Computed values

melt-quenched amorphous Hf22.1La13.5O64.4 was studied in r2SCAN+rVV10 (remark: a learned potential made the glass), where its phonon heat capacity C_v(100 K) in the harmonic approximation equals 0.134 J g⁻¹ K⁻¹, its phonon heat capacity C_v(150 K) in the harmonic approximation equals 0.192 J g⁻¹ K⁻¹, its phonon heat capacity C_v(200 K) in the harmonic approximation equals 0.236 J g⁻¹ K⁻¹, its phonon heat capacity C_v(250 K) in the harmonic approximation equals 0.267 J g⁻¹ K⁻¹, its phonon heat capacity C_v(300 K) in the harmonic approximation equals 0.289 J g⁻¹ K⁻¹ and its phonon heat capacity C_v(400 K) in the harmonic approximation equals 0.316 J g⁻¹ K⁻¹.
melt-quenched amorphous Pb6.8O63.3Bi3.5Al3.3Si23.2 was studied in r2SCAN+rVV10 (remark: a learned potential made the glass), where its phonon heat capacity C_v(100 K) in the harmonic approximation equals 0.184 J g⁻¹ K⁻¹, its phonon heat capacity C_v(150 K) in the harmonic approximation equals 0.263 J g⁻¹ K⁻¹, its phonon heat capacity C_v(200 K) in the harmonic approximation equals 0.327 J g⁻¹ K⁻¹, its phonon heat capacity C_v(250 K) in the harmonic approximation equals 0.380 J g⁻¹ K⁻¹, its phonon heat capacity C_v(300 K) in the harmonic approximation equals 0.423 J g⁻¹ K⁻¹ and its phonon heat capacity C_v(400 K) in the harmonic approximation equals 0.488 J g⁻¹ K⁻¹.
melt-quenched amorphous indium-germanium-tellurium (20 at.% In, 24 at.% Ge and 56 at.% Te) was studied in r2SCAN+rVV10 (remark: a learned potential made the glass), where its phonon heat capacity C_v(100 K) in the harmonic approximation equals 0.181 J g⁻¹ K⁻¹, its phonon heat capacity C_v(150 K) in the harmonic approximation equals 0.202 J g⁻¹ K⁻¹, its phonon heat capacity C_v(200 K) in the harmonic approximation equals 0.210 J g⁻¹ K⁻¹, its phonon heat capacity C_v(250 K) in the harmonic approximation equals 0.215 J g⁻¹ K⁻¹, its phonon heat capacity C_v(300 K) in the harmonic approximation equals 0.217 J g⁻¹ K⁻¹ and its phonon heat capacity C_v(400 K) in the harmonic approximation equals 0.220 J g⁻¹ K⁻¹.
Within r2SCAN+rVV10, non-crystalline Si0.56Al0.17Ge0.16Zr0.11O1.91 (remark: a learned potential made the glass) is found to have a phonon heat capacity C_v(500 K) in the harmonic approximation of 0.812 J g⁻¹ K⁻¹ and a phonon heat capacity C_v(600 K) in the harmonic approximation of 0.859 J g⁻¹ K⁻¹.
melt-quenched amorphous Ta17.9Hf12.4O69.7 was studied in r2SCAN+rVV10 (remark: a learned potential made the glass), where its phonon heat capacity C_v(500 K) in the harmonic approximation equals 0.335 J g⁻¹ K⁻¹ and its phonon heat capacity C_v(600 K) in the harmonic approximation equals 0.347 J g⁻¹ K⁻¹.
amorphous Ge16Se50Te34 was studied in r2SCAN+rVV10 (remark: a learned potential made the glass), where its phonon heat capacity C_v(500 K) in the harmonic approximation equals 0.260 J g⁻¹ K⁻¹ and its phonon heat capacity C_v(600 K) in the harmonic approximation equals 0.261 J g⁻¹ K⁻¹.
amorphous Al73Si27 oxide was studied in r2SCAN+rVV10 (remark: a learned potential made the glass), where its phonon heat capacity C_v(100 K) in the harmonic approximation equals 0.234 J g⁻¹ K⁻¹, its phonon heat capacity C_v(150 K) in the harmonic approximation equals 0.402 J g⁻¹ K⁻¹, its phonon heat capacity C_v(200 K) in the harmonic approximation equals 0.549 J g⁻¹ K⁻¹, its phonon heat capacity C_v(250 K) in the harmonic approximation equals 0.672 J g⁻¹ K⁻¹, its phonon heat capacity C_v(300 K) in the harmonic approximation equals 0.771 J g⁻¹ K⁻¹ and its phonon heat capacity C_v(400 K) in the harmonic approximation equals 0.913 J g⁻¹ K⁻¹.
melt-quenched amorphous Si27.4Zr8.6O48N16 was studied in r2SCAN+rVV10 (remark: a learned potential made the glass), where its phonon heat capacity C_v(500 K) in the harmonic approximation equals 0.786 J g⁻¹ K⁻¹ and its phonon heat capacity C_v(600 K) in the harmonic approximation equals 0.834 J g⁻¹ K⁻¹.